hexagonal Zr6TcAs2 [P-62m] was studied in r2SCAN meta-GGA, where its resistivity at 300 K equals 150.2 μΩ cm.
La2Ni8Zn9 [R-3m] was studied in r2SCAN meta-GGA, where its density equals 8.12 g/cm³, its cohesive energy equals 3.30 eV/atom and its states at Fermi level equals 0.60 per eV per atom.
Within r2SCAN meta-GGA, tetragonal CsNa2HSe2 [I4mm] is found to have an energy above competing phases of 36 meV/atom.
monoclinic Na3AlCr2O6 [C2/m] was studied in r2SCAN+U, where its net moment equals 0.00 μB per atom.
cubic hafnium dichloride [Fm-3m] was studied in SevenNet-l3i5 (machine-learned potential), where its energy of formation equals -0.75 eV per atom.
wurtzite AlN [P63mc] (+1% biaxial strain in the (10-10) plane) was studied in PBE+D3(BJ), where its calculated smallest direct gap equals 4.278 eV. When unstrained AlN (adamantine, P63mc) is measured, the band gap is 6.2 eV (300 K).
Within r2SCAN meta-GGA, Sr2C2I [C2/c] is found to have a density of 4.16 g/cm³, an energy above competing phases of -31 meV/atom, a cohesive energy of 4.73 eV/atom and a states at Fermi level of 0.51 per eV per atom.
orthorhombic Cs2LiAgPo2 [Pmma] was studied in r2SCAN+rVV10, where its density equals 5.65 g/cm³, its energy above competing phases equals 35 meV/atom and its cohesive energy equals 2.72 eV/atom.
tetragonal BaMnO2 [I-42d] was studied in r2SCAN meta-GGA, where its energy of formation equals -2.31 eV per atom.
Within DFT (PBE), SrLaRh [Pnma] is found to have a density of 6.05 g/cm³, an energy above competing phases of 51 meV/atom, a cohesive energy of 4.28 eV/atom and a states at Fermi level of 0.46 per eV per atom.
cubic ZnCo3C [Pm-3m] was studied in DFT (PBE), where its energy of formation equals -0.01 eV per atom.
Within r2SCAN+rVV10, a sheet of β-HfNBr [R-3m] (2 layers) is found to have a surface electron affinity of 4.24 eV.
Within DFT (PBEsol), BN [F-43m] is found to have a bulk modulus of 387 GPa. As measured, it has a bulk modulus of 370 GPa (cubic).
cubic BAs [F-43m] was studied in DFT (PBEsol), where its density equals 5.221 g/cm³, its mean distance to the nearest neighbour equals 2.069 Å, its lattice constant a equals 4.778 Å and its mean distance from the As site to its 4 nearest neighbours equals 2.069 Å. Measurements on it find a density of 5.22 g/cm³ (zincblende, 300 K) and a = 4.777 Å (cubic, 298 K).
cubic monosilane [I-43m] was studied in r2SCAN+D4, where its volume equals 13.5 Å³ per atom.
Within r2SCAN meta-GGA, orthorhombic RbLaTi2O6 [Amm2] is found to have a volume of 12.3 Å³ per atom.
hexagonal NaSnP [P63mc] was studied in r2SCAN meta-GGA (remark: without LO-TO splitting), where its top optical phonon equals 325 cm⁻¹.
NaTl-type LiCd was studied in PBEsol+SOC, where its density of states within about 0.2 eV of the Fermi level equals 0.321 states/eV per atom and its mean Fermi velocity equals 10.35 10⁵ m/s.
Within DFT (PBE), cubic PaUZn2 [F-43m] is found to have a largest atomic moment of 2.24 μB, a magnetisation of 0.61 T, a size of the spin polarisation at Fermi level of 6 % and a lead of parallel spins over the best other order of 16 meV per magnetic atom.
hexagonal ScFeC [P-62m] was studied in DFT (PBE), where its net moment equals 0.00 μB per atom.
AlN with 35% GaN, doped with 10^15 cm⁻³ Mg, grown at 1400 °C with anion share 1 was studied in HSE (33% exact exchange), where its acceptor level equals 0.752 eV.
neighborite (sodium magnesium fluoride) was studied in r2SCAN+rVV10, where its density equals 3.18 g/cm³, its energy above competing phases equals -26 meV/atom and its cohesive energy equals 4.67 eV/atom. When it is measured, the density is 3.058 g/cm³ (neighborite, X-ray density).
tetragonal Ti2NbZnC [P4/mmm] was studied in DFT (PBE), where its density equals 5.95 g/cm³, its energy above competing phases equals 72 meV/atom, its cohesive energy equals 5.70 eV/atom and its states at Fermi level equals 0.84 per eV per atom.
Within r2SCAN+rVV10, elpasolite Rb2KGaF6 is found to have an energy of formation of -3.11 eV per atom.